crystal & symmetry & system & functional & remark & result & experiment \\
\hline
C$_{8}$H$_{4}$O$_{4}$Sn & C2, monoclinic & - & r²SCAN+rVV10 & - & computed direct gap E$_{g}$,dir with spin-orbit coupling included 2.64 eV & - \\
Zn$_{3}$B$_{7}$O$_{13}$F boracite & - & at 300 K & r2SCAN & - & cubic anharmonic force as a percentage of the harmonic force at classical thermal displacements 11; percentage contribution of four-phonon processes to the scattering of heat-carrying phonons 12; percent of lattice heat conduction due to interband phonon tunneling 13 & - \\
Sr5In5Si & P-6m2 & - & r2SCAN & - & L* value 81; CIELAB red-green coordinate a* -1; CIELAB b* (+ yellow, − blue) 4; C* value in CIELAB color space 4 & - \\
Ca3 Lu4 O9 & R3, rhombohedral & electrons in the conduction band & HSE06 with spin–orbit coupling & - & highest power factor normalised by the relaxation time at 300 K 2.7 ×10¹⁰ W/(m K² s); highest power factor normalised by the relaxation time at 600 K 7.3 ×10¹⁰ W/(m K² s); highest power factor normalised by the relaxation time at 900 K 13 ×10¹⁰ W/(m K² s) & - \\
Ge–S glass (33.3 at.% Ge and 66.7 at.% S) & - & - & r²SCAN+rVV10 & a learned potential made the glass; its conductivities tend to be high & κ$_{min}$ (Cahill-Pohl, 300 K) 0.34 W m⁻¹ K⁻¹; high-temperature minimum thermal conductivity (Cahill model) 0.35 W m⁻¹ K⁻¹; longitudinal wave velocity 2.74 km/s; transverse acoustic velocity 1.52 km/s & - \\
Al14 Mg3 O24 & Cm, monoclinic & electrons in the conduction band & HSE06 with spin–orbit coupling & - & S at carrier concentration 1e+18 cm⁻³ and T = 600 K -463 μV K⁻¹; S at carrier concentration 1e+19 cm⁻³ and T = 600 K -269 μV K⁻¹; S at carrier concentration 1e+20 cm⁻³ and T = 600 K -103 μV K⁻¹ & - \\
greenockite (CdS) & - & I on the S site ($\mathrm{I_{S}}$), 1 in 24 & HSE06 & - & computed max. energy gap near E$_{F}$ 2.081 eV; computed gap between the highest occupied and lowest unoccupied levels 0.000 eV & undoped CdS (wurtzite, P63mc): band gap 2.42 eV (at Γ) \\
defect chalcopyrite ZnGa$_{2}$S$_{4}$ & - & - & r²SCAN+D3 & - & length of lattice vector a 5.275 angstrom; lattice parameter c 10.331 angstrom & a = 5.274, c = 10.44 Å (defect chalcopyrite, 298 K, structure assignment uncertain) \\